DFT results

We ran RPBE against the same mixture relaxed again on orthorhombic Mo<sub>2</sub>BC (Cmcm) (compare: mixture) and found that its ΔE<sub>RPBE</sub> vs. competing-phase mixture is 49 meV atom⁻¹.